| compound | space group | functional | result |
|---|---|---|---|
| lead metaantimonate | P-31m | r²SCAN-L | unit-cell volume 133.2 Å³; number of atoms in the cell 9 |
| indium(I) chloride | Fm-3m | PET-OMat-S (machine-learned potential) | unit cell volume (8 atoms) 270.3 Å³ |
| BaPt | P6_3/mmc | PBEsol | unit cell volume (Z = 2) 117.1 Å³ |
| copper | Fd-3m | EAM (force field) | cell volume V 294.8 Å³; number of atoms in the cell 24; volume per atom 12.28 Å³ |